Computed values

Formula & Method & K$_R$ (300 K, r2SCAN+rVV10) [GPa] \\
\hline
Hf$_2$AlN MAX phase & r2SCAN+rVV10, Reuss's bound at 300 K & 163.6 \\